According to r²SCAN+rVV10 with HSE06 band edges, Pm-3m YPd3(100) on P4/nmm CaHI(001) (remark: this method failed a lab check: a barrier's change between two metals on one substrate) has an electron barrier of 1.25 eV and a hole barrier of 2.66 eV.
According to r²SCAN, LiBiSi₂O₆ in C2/c has a density of 5.25 g/cm³, an energy above competing phases of 28 meV/atom and a cohesive energy of 5.53 eV/atom.
At the r²SCAN level, SrLa₂Au₂ in P4/mbm shows a plasma frequency of 2.60 eV, a rms Fermi velocity of 2.40 ×10⁵ m/s, a resistivity times mean free path of 20.0 ×10⁻¹⁶ Ω m², a lowest plasma frequency of 2.50 eV, a highest plasma frequency of 2.65 eV and a resistivity times mean free path along best axis of 19.9 ×10⁻¹⁶ Ω m².
At the r²SCAN+rVV10 level, C₁₂H₁₄N₄O₆Zn in P1̄ shows an electron mass (at 20° from a) of 1.0 m_e, an electron mass (at 8° from [111]) of 2.8 m_e and an electron mass (at 25° from b) of 4.9 m_e.
According to r²SCAN, ThOs₂Ge₂ in I4/mmm has an absorption of a small sphere in water (400 to 700 nm) of 10 μm²/μm³ and an absorption of a small sphere in water (700 to 1350 nm) of 8.2 μm²/μm³.
According to r²SCAN+rVV10, Rb₂Ag₂ZrSe₂S₂ in C2 has a quadrupole coupling size (Zr) of 5.53 MHz, a highest NQR line (Zr) of 1.53 MHz, a field gradient Vzz (Se) of 10.7 ×10²¹ V/m², a field gradient's asymmetry (Se) of 0.85, a field gradient Vzz (S) of 5.93 ×10²¹ V/m² and a field gradient's asymmetry (S) of 0.51.
At the r²SCAN level, a defect pair of a magnesium substitutional on boron and an oxygen substitutional on nitrogen (Mg_B–O_N) in c-BN (remark: at or just beyond a band edge in HSE06) shows a transition level above valence band (0/-2) of 5.32 eV.
At the WC level, BaInSn4 in Immm (remark: doubtful: it includes the strain energy of another functional's geometry) shows a formation energy of -0.4 eV/atom.
According to r²SCAN+rVV10, the Li₂O(111) [Fm3̄m]/ZnO(0001)A [P6₃mc] interface has a work of separation of 1.94 J/m², a shortest distance across of 1.87 Å and an interface dipole of -1.89 eV.
According to r²SCAN, La₂VN₃ in Immm has a largest spin moment within a sphere of 0.44 μB.
According to r²SCAN with HSE06 band edges, a lanthanum substitutional on calcium (La_Ca) in CaSe₂O₅ in Pbca (remark: further charges may be stable) has an emission width at 300 K (hole capture at charge 0) of 0.80 eV.
According to r²SCAN, Sr₃MgOs₂O₉ in P3̄m1 has an electron density of states mass of 5.1 m_e, an effective density of conduction states at 300 K of 2.9e+20 per cm³, a distance to the next conduction band of its spin of 0.19 eV, a hole mass of 2.3 m_e, a hole density of states mass of 8.6 m_e and an effective density of valence states at 300 K of 6.3e+20 per cm³.
At the mTASK level, CFN in Imm2 shows a mean electron effective mass of 0.95 m_e.
At the GFN1-xTB (tight binding) level, B3 AlAs (+3% uniaxial deformation along [110]) shows an energy relative to the unstrained cell of 4.179 meV/atom and a uniaxial stress, positive in tension of 2.003 GPa.
At the SevenNet-0 (machine-learned potential) level, HgCdZn2TeSe3 in Pm shows a shear modulus (Hill average) of 13.84 GPa, a Young's modulus (Hill average) of 37.53 GPa, a Poisson's ratio (Hill average) of 0.356, a longitudinal speed of sound in a polycrystal of 3.232 km/s, a transverse speed of sound in a polycrystal of 1.529 km/s and an elastic Debye temperature of 168.0 K.
According to r²SCAN+rVV10, amorphous gallium-tellurium-sulfur (8 at.% Ga, 80 at.% Te and 12 at.% S) (remark: a learned potential made the glass; the alloy has partly unmixed) has a harmonic heat capacity (100 K) of 0.177 J/(g K), a harmonic heat capacity (150 K) of 0.198 J/(g K), a harmonic heat capacity (200 K) of 0.208 J/(g K), a harmonic heat capacity (250 K) of 0.213 J/(g K), a harmonic heat capacity (300 K) of 0.216 J/(g K) and a harmonic heat capacity (400 K) of 0.219 J/(g K).
According to r²SCAN with HSE06 band edges, chromium on the gallium site (Cr_Ga) in RbGaCr₂O₈ in C2/m (remark: further charges may be stable) has a transition level above valence band (+2/+1) of 0.31 eV, a transition level below conduction band (+2/+1) of 3.46 eV, a transition level above valence band (+1/0) of 1.35 eV and a transition level below conduction band (+1/0) of 2.41 eV.
According to r²SCAN+rVV10, C₂₆H₁₆N₄O₄ in P1̄ has a hole mass (at 26° from [11−1]) of 4.9 m_e, a hole mass (at 26° from b) of 6.3 m_e and a hole mass (at 19° from [1−11]) of 7.9 m_e.
At the r²SCAN level, SrRh3Al2 in P6/mmm shows a resistivity times mean free path along worst axis of 25.4 ×10⁻¹⁶ Ω m².
At the r²SCAN with HSE06 band edges level, a boron substitutional on carbon (B_C) in 21R-SiC (at (0, 0, 0.04) on Wyckoff site 3a, growth optimized to form this defect) shows a formation energy with Fermi level in mid gap of 1.64 eV.
According to r²SCAN+rVV10, PbCuCrS3 in Cmcm has a formation energy of -0.7 eV/atom.
At the r²SCAN + SOC level, Sr2BiInO6 in P21/c shows a undoped Seebeck coefficient (900 K) of -712 μV/K.
At the r²SCAN level, Mo₄Cr₂Al₃C₃ in C2/c shows a formation energy of -0.2 eV/atom.
According to r²SCAN, Li₂CO₃ in P6₃/mcm has a hole mass (in the ab plane) of 1.7 m_e and a hole mass (along c) of 4.9 m_e.